Calculated properties

Crystal	Symmetry	Method	Result
C15H16Br2Cl2O4V	P2/c, monoclinic	r2SCAN+rVV10	EFG V_zz (V) 6.14 ×10²¹ V/m²; V-site field-gradient asymmetry parameter 0.76; absolute value of the nuclear quadrupole coupling constant of vanadium 7.72 MHz; highest nuclear quadrupole resonance frequency of vanadium 1.55 MHz; EFG V_zz (Br) 35.2 ×10²¹ V/m²; Br-site field-gradient asymmetry parameter 0.25
VNi2Pt	I-4m2	r2SCAN meta-GGA	EFG V_zz (V) 0.10 ×10²¹ V/m²; absolute value of the nuclear quadrupole coupling constant of vanadium 0.121 MHz; highest nuclear quadrupole resonance frequency of vanadium 0.025 MHz
Al1 Hf3 Sc2	Cmmm, orthorhombic	r2SCAN meta-GGA	EFG V_zz (Sc) 0.14 ×10²¹ V/m²; Sc-site field-gradient asymmetry parameter 1; absolute value of the nuclear quadrupole coupling constant of scandium 0.738 MHz; highest nuclear quadrupole resonance frequency of scandium 0.141 MHz; EFG V_zz (Al) 0.64 ×10²¹ V/m²; Al-site field-gradient asymmetry parameter 0.07
Ac1 Br6 Cd1 K1	P-31c, trigonal	r2SCAN+rVV10	EFG V_zz (Ac) 8.13 ×10²¹ V/m²; Ac-site field-gradient asymmetry parameter 0.00; EFG V_zz (Br) 11.9 ×10²¹ V/m²; Br-site field-gradient asymmetry parameter 0.89; absolute value of the nuclear quadrupole coupling constant of bromine 88.9 MHz; highest nuclear quadrupole resonance frequency of bromine 50.0 MHz
Al4 Cu3 Pd1 Y2	P-4m2, tetragonal	r2SCAN meta-GGA	EFG V_zz (Y) 2.69 ×10²¹ V/m²; Y-site field-gradient asymmetry parameter 0.17; EFG V_zz (Pd) -3.33 ×10²¹ V/m²; Pd-site field-gradient asymmetry parameter 0.00; absolute value of the nuclear quadrupole coupling constant of palladium 53.1 MHz; highest nuclear quadrupole resonance frequency of palladium 15.9 MHz
Al1 In4 Sc5	P4/mmm, tetragonal	r2SCAN meta-GGA	EFG V_zz (Al) -2.51 ×10²¹ V/m²; Al-site field-gradient asymmetry parameter 0.00; absolute value of the nuclear quadrupole coupling constant of aluminum 8.90 MHz; highest nuclear quadrupole resonance frequency of aluminum 2.67 MHz
Sc2ZrZnC	P4/mmm	r2SCAN meta-GGA	EFG V_zz (Sc) -10.2 ×10²¹ V/m²; Sc-site field-gradient asymmetry parameter 0.16; absolute value of the nuclear quadrupole coupling constant of scandium 54.1 MHz; highest nuclear quadrupole resonance frequency of scandium 11.6 MHz; EFG V_zz (Zr) -24.2 ×10²¹ V/m²; Zr-site field-gradient asymmetry parameter 0.00
Mg2 Mo1 Na3 O6	C2/m, monoclinic	r2SCAN+U	EFG V_zz (Mg) 0.66 ×10²¹ V/m²; Mg-site field-gradient asymmetry parameter 0.81; absolute value of the nuclear quadrupole coupling constant of magnesium 3.19 MHz; highest nuclear quadrupole resonance frequency of magnesium 0.870 MHz; EFG V_zz (Mo) 6.89 ×10²¹ V/m²; Mo-site field-gradient asymmetry parameter 0.33
SrZnGaAl2	I4mm	r2SCAN meta-GGA	EFG V_zz (Al) -1.77 ×10²¹ V/m²; Al-site field-gradient asymmetry parameter 0.13; absolute value of the nuclear quadrupole coupling constant of aluminum 6.29 MHz; highest nuclear quadrupole resonance frequency of aluminum 1.88 MHz
Ba2 F8 Hg1	Immm, orthorhombic	r2SCAN meta-GGA	EFG V_zz (Ba) -1.85 ×10²¹ V/m²; absolute value of the nuclear quadrupole coupling constant of barium 10.6 MHz; highest nuclear quadrupole resonance frequency of barium 5.32 MHz
Na1 O8 Rb1 Ru2	P2/c, monoclinic	r2SCAN meta-GGA	EFG V_zz (Rb) -4.23 ×10²¹ V/m²; Rb-site field-gradient asymmetry parameter 0.61; absolute value of the nuclear quadrupole coupling constant of rubidium 13.7 MHz; highest nuclear quadrupole resonance frequency of rubidium 7.25 MHz; EFG V_zz (Na) -0.99 ×10²¹ V/m²; Na-site field-gradient asymmetry parameter 0.48
Fe1 Pd1 V2	P4/mmm, tetragonal	r2SCAN meta-GGA	EFG V_zz (Pd) 3.25 ×10²¹ V/m²; Pd-site field-gradient asymmetry parameter 0.00; absolute value of the nuclear quadrupole coupling constant of palladium 51.9 MHz; highest nuclear quadrupole resonance frequency of palladium 15.6 MHz
Ni4 Si4 Y3	Immm, orthorhombic	r2SCAN meta-GGA	EFG V_zz (Ni) -3.48 ×10²¹ V/m²; Ni-site field-gradient asymmetry parameter 0.36; absolute value of the nuclear quadrupole coupling constant of nickel 13.6 MHz; highest nuclear quadrupole resonance frequency of nickel 6.97 MHz
Al3 N3 V4 Y2	C2/c, monoclinic	r2SCAN meta-GGA	EFG V_zz (Y) 2.08 ×10²¹ V/m²; Y-site field-gradient asymmetry parameter 0.58
Al6 Hf6 N1	Fd-3m, cubic	r2SCAN meta-GGA	EFG V_zz (Hf) -8.17 ×10²¹ V/m²; Hf-site field-gradient asymmetry parameter 0.20; absolute value of the nuclear quadrupole coupling constant of hafnium 666 MHz; highest nuclear quadrupole resonance frequency of hafnium 142 MHz; EFG V_zz (N) 0.00 ×10²¹ V/m²
Ag3 In4 Mg1 Sr2	P-4m2, tetragonal	r2SCAN meta-GGA	EFG V_zz (Sr) 2.72 ×10²¹ V/m²; Sr-site field-gradient asymmetry parameter 0.18; absolute value of the nuclear quadrupole coupling constant of strontium 20.0 MHz; highest nuclear quadrupole resonance frequency of strontium 3.33 MHz; EFG V_zz (Mg) -0.64 ×10²¹ V/m²; Mg-site field-gradient asymmetry parameter 0.00
In1 Pd1 Y1	Pnma, orthorhombic	r2SCAN meta-GGA	EFG V_zz (Y) 3.71 ×10²¹ V/m²; Y-site field-gradient asymmetry parameter 0.01; EFG V_zz (Pd) 12.3 ×10²¹ V/m²; Pd-site field-gradient asymmetry parameter 0.31; absolute value of the nuclear quadrupole coupling constant of palladium 197 MHz; highest nuclear quadrupole resonance frequency of palladium 57.9 MHz
C2H15MgNO11S	P-1	r2SCAN+rVV10	EFG V_zz (N) 2.02 ×10²¹ V/m²; N-site field-gradient asymmetry parameter 0.09; absolute value of the nuclear quadrupole coupling constant of nitrogen 0.999 MHz; highest nuclear quadrupole resonance frequency of nitrogen 0.773 MHz; EFG V_zz (S) -0.54 ×10²¹ V/m²; S-site field-gradient asymmetry parameter 0.64
Mn2 P2 Y1	I4/mmm, tetragonal	r2SCAN meta-GGA	EFG V_zz (P) 2.41 ×10²¹ V/m²; P-site field-gradient asymmetry parameter 0.38
Li1 Mn1 Na1 Se2	P3m1, trigonal	r2SCAN meta-GGA	EFG V_zz (Na) -0.023 ×10²¹ V/m²; Na-site field-gradient asymmetry parameter 0.06; absolute value of the nuclear quadrupole coupling constant of sodium 0.059 MHz; highest nuclear quadrupole resonance frequency of sodium 0.029 MHz; EFG V_zz (Li) 0.113 ×10²¹ V/m²; Li-site field-gradient asymmetry parameter 0.00
WRuPd	Cmcm	r2SCAN meta-GGA	EFG V_zz (W) -9.93 ×10²¹ V/m²; W-site field-gradient asymmetry parameter 0.93; EFG V_zz (Ru) -2.75 ×10²¹ V/m²; Ru-site field-gradient asymmetry parameter 0.89; absolute value of the nuclear quadrupole coupling constant of ruthenium 30.6 MHz; highest nuclear quadrupole resonance frequency of ruthenium 8.24 MHz
Ni2 O8 Pd3	C2/m, monoclinic	r2SCAN+U	EFG V_zz (Ni) 3.10 ×10²¹ V/m²; Ni-site field-gradient asymmetry parameter 0.09; absolute value of the nuclear quadrupole coupling constant of nickel 12.1 MHz; highest nuclear quadrupole resonance frequency of nickel 6.07 MHz
B4 Fe1 Sm1	Pbam, orthorhombic	r2SCAN meta-GGA	EFG V_zz (Fe) 0.70 ×10²¹ V/m²; Fe-site field-gradient asymmetry parameter 0.61
As1 Ga3 La2 Pt4	P-4m2, tetragonal	r2SCAN meta-GGA	EFG V_zz (La) -4.21 ×10²¹ V/m²; La-site field-gradient asymmetry parameter 0.70; absolute value of the nuclear quadrupole coupling constant of lanthanum 21.0 MHz; highest nuclear quadrupole resonance frequency of lanthanum 4.27 MHz; EFG V_zz (As) -6.13 ×10²¹ V/m²; As-site field-gradient asymmetry parameter 0.00